Within r2SCAN+rVV10, AsSbSnSr2 (P21/m, #11) (evaluated at temperature T = 300 K) is found to have a phonon frequency at which cumulative κ_lat reaches 50% of the total of 30 cm⁻¹ and a phonon frequency at which cumulative κ_lat reaches 90% of the total of 80 cm⁻¹.

Within r2SCAN+rVV10, B2CaSe6 (Cmce, #64) is found to have an average Bader volume of Ca of 15.5 Å³, an average Bader volume of B of 6.3 Å³ and an average Bader volume of Se of 30.5 Å³.

Within r2SCAN+rVV10, hydrodresserite (BaAl2(CO3)2(OH)4·3H2O) is found to have a Vzz at the Ba nucleus of 5.17 ×10²¹ V/m², a ηQ(Ba) of 0.85, a magnitude of the Ba quadrupole coupling constant of 29.5 MHz and a frequency of the uppermost Ba NQR line of 16.5 MHz.

The point defect Cl_O in cubic antiperovskite Ba3OSn (sublattice concentration 1/8) was studied in HSE, where its net spin magnetisation per cell equals 3 μB and its max. atomic spin moment ms equals 0.167 μB.

AlPt5Sb (P4/mmm, #123) was studied in HSE, where its calculated energy band gap equals 0.00 eV.

The point defect Zn_Sn (site 1 of 3) in Ga3MgSn4Sr2 (C222, #21) (sublattice concentration 1/12) was studied in r²SCAN, where its DOS near EF (about ±0.4 eV) equals 0.329 states/eV per atom.

AgRhS2 (R-3m, #166) was studied in PET-OMat-S (machine-learned potential) (remark: without LO-TO splitting), where its highest-frequency Γ mode without LO–TO splitting equals 381 cm⁻¹.

Cr3Fe2Ni2 (Imm2) (at 15 GPa) was studied in r²SCAN (remark: doubtful), where its DOS near EF (about ±0.2 eV) equals 0.982 states/eV per atom, its spin polarisation near the Fermi level equals -12.01 % and its max. atomic spin moment ms equals 2.437 μB.